Computed values

CrCo6Al5 [Cmmm, no. 65] | r2SCAN | mean Bader charge on chromium atoms: 0.68 e | mean Bader charge on cobalt atoms: -1.77 e | mean Bader charge on aluminum atoms: 1.99 e
ZrTi5Ga2O2 [Amm2, no. 38] | r2SCAN | atomic volume: 14.0 Å^3/atom